{"compound": "TaVIr6Al4", "space_group": "I4/mmm", "system": "-1.2% uniaxial strain along [001]", "method": "PBEsol+DMFT", "electronic specific heat coefficient C_el/T [mJ/(mol K²)]": 13.98}
{"compound": "Fe3As (iron arsenide)", "space_group": "P63/mmc, No. 194", "method": "PBEsol+DMFT", "electronic specific heat coefficient C_el/T [mJ/(mol K²)]": 99.08}
{"compound": "SrCu2P4", "space_group": "I4/mmm", "method": "r²SCAN", "energy above the convex hull [meV per atom]": 85, "atomization energy per atom [eV per atom]": 3.76, "N(E_F) [per eV per atom]": 0.25, "Sommerfeld parameter γ from the bare DOS at E_F [mJ/(mol K²)]": 4.20, "mass per unit volume [g cm⁻³]": 4.36}
{"compound": "Y3ZnN (yttrium zinc nitride)", "space_group": "Pnma, No. 62", "method": "r2SCAN, harmonic, at constant volume", "harmonic vibrational heat capacity at 298 K calculated with r2SCAN [J/(mol K)]": 114.0}
{"compound": "Ag3In with Sb on 2 of 5 In sites", "method": "r²SCAN", "remark": "it fails the test of stability", "relative formation volume [%]": -6.37, "Δ_fH [eV/atom]": 0.00130, "energy relative to the lowest-energy decomposition products [eV/atom]": 0.060}
{"compound": "FeCo2Pd3", "space_group": "P4/mmm", "method": "r2SCAN, harmonic", "ratio of the frequencies just above and just below the lowest phonon gap in r2SCAN (1 for a gapless spectrum)": 1, "zero-point energy (r2SCAN) [meV per atom]": 32.5, "S_vib(298 K, r2SCAN) [J/(mol K)]": 189.6}
{"compound": "iridium monoboride (IrB)", "space_group": "Cmcm, No. 63", "method": "r²SCAN", "energy above the convex hull [meV per atom]": 0.0, "atomization energy per atom [eV per atom]": 6.92, "N(E_F) [per eV per atom]": 0.11, "Sommerfeld parameter γ from the bare DOS at E_F [mJ/(mol K²)]": 0.50, "mass per unit volume [g cm⁻³]": 14.66, "formation enthalpy with spin-orbit coupling [eV per atom]": -0.232}
{"compound": "W3Pt2N", "space_group": "P4132", "method": "r²SCAN", "energy above the convex hull [meV per atom]": 50, "atomization energy per atom [eV per atom]": 6.96, "N(E_F) [per eV per atom]": 0.22, "Sommerfeld parameter γ from the bare DOS at E_F [mJ/(mol K²)]": 3.18, "mass per unit volume [g cm⁻³]": 19.64, "formation enthalpy with spin-orbit coupling [eV per atom]": -0.258}
{"compound": "Y-Cu-Pb compound YCuPb", "space_group": "P63mc, No. 186", "method": "r²SCAN", "energy above the convex hull [meV per atom]": 21, "atomization energy per atom [eV per atom]": 4.12, "N(E_F) [per eV per atom]": 0.12, "Sommerfeld parameter γ from the bare DOS at E_F [mJ/(mol K²)]": 0.87, "mass per unit volume [g cm⁻³]": 8.89, "formation enthalpy with spin-orbit coupling [eV per atom]": -0.519}
{"compound": "Ni7AlSb2As2", "space_group": "I4/mmm, No. 139", "method": "r²SCAN", "energy above the convex hull [meV per atom]": 55, "atomization energy per atom [eV per atom]": 4.20, "N(E_F) [per eV per atom]": 0.32, "Sommerfeld parameter γ from the bare DOS at E_F [mJ/(mol K²)]": 9.1, "mass per unit volume [g cm⁻³]": 7.62, "formation enthalpy with spin-orbit coupling [eV per atom]": -0.284}
{"compound": "Pt2MnAl", "space_group": "I4/mmm", "method": "r²SCAN", "energy above the convex hull [meV per atom]": 54, "atomization energy per atom [eV per atom]": 5.43, "N(E_F) [per eV per atom]": 0.26, "Sommerfeld parameter γ from the bare DOS at E_F [mJ/(mol K²)]": 2.44, "mass per unit volume [g cm⁻³]": 13.37, "formation enthalpy with spin-orbit coupling [eV per atom]": -0.852}
{"compound": "As2Se2S", "space_group": "C2/m, No. 12", "method": "r2SCAN+rVV10", "constant-volume heat capacity at 50 K [J/(mol K)]": 44.5, "constant-volume heat capacity at 100 K [J/(mol K)]": 83.5, "constant-volume heat capacity at 200 K [J/(mol K)]": 110.5, "constant-volume heat capacity at 298 K [J/(mol K)]": 118.0, "constant-volume heat capacity at 600 K [J/(mol K)]": 123.0, "constant-volume heat capacity at 1000 K [J/(mol K)]": 124.0}
{"compound": "Ta2MoSeS5", "space_group": "Cm", "method": "r2SCAN+rVV10", "energy above the convex hull [meV per atom]": 18, "atomization energy per atom [eV per atom]": 5.61, "N(E_F) [per eV per atom]": 0.44, "Sommerfeld parameter γ from the bare DOS at E_F [mJ/(mol K²)]": 9.27, "mass per unit volume [g cm⁻³]": 6.61, "formation enthalpy with spin-orbit coupling [eV per atom]": -1.077}
{"compound": "W-Ru-In compound WRu2In", "space_group": "Fm-3m, No. 225", "method": "PBEsol+DMFT", "electronic specific heat coefficient C_el/T [mJ/(mol K²)]": 14.676}
{"compound": "Zr2NiP (zirconium nickel phosphide)", "space_group": "P21/m, No. 11", "method": "r²SCAN", "S_vib at 50 K [J/(mol K)]": 6.0, "S_vib at 100 K [J/(mol K)]": 30.4, "S_vib at 200 K [J/(mol K)]": 78.8, "S_vib at 298 K [J/(mol K)]": 114.0, "S_vib at 600 K [J/(mol K)]": 180.4, "S_vib at 1000 K [J/(mol K)]": 230.8}
{"compound": "SrCu3SO3", "space_group": "Pm, No. 6", "method": "PBEsol+DMFT", "electronic specific heat coefficient C_el/T [mJ/(mol K²)]": 11.472}
{"compound": "La2Pt4GaSb3 (lanthanum platinum gallium antimonide)", "space_group": "P-4m2, No. 115", "method": "r²SCAN", "energy above the convex hull [meV per atom]": 21, "atomization energy per atom [eV per atom]": 5.13, "N(E_F) [per eV per atom]": 0.37, "Sommerfeld parameter γ from the bare DOS at E_F [mJ/(mol K²)]": 8.8, "mass per unit volume [g cm⁻³]": 11.29, "formation enthalpy with spin-orbit coupling [eV per atom]": -1.001}
{"compound": "ScReGe2", "space_group": "Pbam", "method": "r²SCAN", "energy above the convex hull [meV per atom]": 0.0, "atomization energy per atom [eV per atom]": 5.34, "N(E_F) [per eV per atom]": 0.28, "Sommerfeld parameter γ from the bare DOS at E_F [mJ/(mol K²)]": 2.64, "mass per unit volume [g cm⁻³]": 9.42, "formation enthalpy with spin-orbit coupling [eV per atom]": -0.492}
{"compound": "InGa2SbAs2", "space_group": "Cm, No. 8", "method": "r²SCAN", "frequency of the lowest Γ-point optical mode (negative values denote imaginary frequencies) [cm-1]": 58.43, "coefficient of linear expansion at 300 K averaged over the three principal axes [ppm/K]": 6.026, "Grüneisen constant γ at 300 K": 0.737, "molar heat capacity at constant pressure and 300 K [J/(mol K)]": 142.08, "298.15 K entropy [J/(mol K)]": 219.12}
{"compound": "Y-Ni compound YNi", "space_group": "Pm-3m, No. 221", "method": "PBEsol+DMFT", "electronic specific heat coefficient C_el/T [mJ/(mol K²)]": 3.852}
{"compound": "DyCr2Si2", "space_group": "I4/mmm", "method": "r²SCAN", "energy above the convex hull [meV per atom]": 0.0, "N(E_F) [per eV per atom]": 0.42, "Sommerfeld parameter γ from the bare DOS at E_F [mJ/(mol K²)]": 4.95, "mass per unit volume [g cm⁻³]": 6.36, "M_tot (excl. 4f) [μB per formula unit]": 0.00}
{"compound": "Ba3Nb2O5S2", "space_group": "I4/mmm, No. 139", "method": "r²SCAN", "energy above the convex hull [meV per atom]": 71, "atomization energy per atom [eV per atom]": 6.02, "N(E_F) [per eV per atom]": 0.21, "Sommerfeld parameter γ from the bare DOS at E_F [mJ/(mol K²)]": 6.0, "mass per unit volume [g cm⁻³]": 5.86}
{"compound": "SrGe3S4", "space_group": "Pm, No. 6", "method": "r²SCAN", "S_vib at 50 K [J/(mol K)]": 35.2, "S_vib at 100 K [J/(mol K)]": 98.4, "S_vib at 200 K [J/(mol K)]": 202.4, "S_vib at 298 K [J/(mol K)]": 274.4, "S_vib at 600 K [J/(mol K)]": 408.8, "S_vib at 1000 K [J/(mol K)]": 509.6}
{"compound": "Ca-Y-Pt compound CaYPt", "space_group": "P-62m, No. 189", "method": "r²SCAN", "energy above the convex hull [meV per atom]": 71, "atomization energy per atom [eV per atom]": 4.82, "N(E_F) [per eV per atom]": 1.04, "Sommerfeld parameter γ from the bare DOS at E_F [mJ/(mol K²)]": 7.35, "mass per unit volume [g cm⁻³]": 6.98, "formation enthalpy with spin-orbit coupling [eV per atom]": -0.841}